Computed values

DFT-HSE06 predicts that InAl3Sc4O12 in P-1 has an average distance between In and its 6 nearest neighbours of 2.115 Å.